Computed values

tetragonal carbon disulfide in #137 by vdW-DF-cx → unit cell volume 89.82 Å³, number of atoms in the cell 6, volume per atom 14.97 Å³
K3RbAg2Sb2 in Pm by DFT (PBEsol) → volume of the conventional unit cell (8 atoms) 271.9 Å³
MgSc4InC2 in P-6m2 by DFT (r2SCAN) → unit-cell volume 152.5 Å³, number of formula units Z 1, volume per atom 19.06 Å³
tetragonal Mo6Mn4CoPd in #139 by PET-OMat-S (machine-learned potential) → unit cell volume (24 atoms) 328.7 Å³
cubic Zn9Se8 in #225 by DFT (PBEsol) → unit cell volume 1521 Å³, number of formula units Z 4
rhombohedral gadolinium aluminate in #167 by DFT (PBEsol) → conventional cell volume (hexagonal axes) 306.8 Å³, number of formula units Z 6
ScGaN2 in Pmc21 by DFT-LDA → volume of the unit cell 99.24 Å³, number of atoms in the cell 8
orthorhombic LiBiO2 in #31 by DFT (r2SCAN) → cell volume 116.8 Å³, number of formula units Z 2